[HSE06+BSE] Hf3SiO8 (P-43m, cubic), cell parameters taken from Hf3GeO8: binding energy of the first direct exciton = 0.717 eV, lowest bright exciton energy = 5.268 eV, 589 nm refractive index with excitonic contributions included = 2.195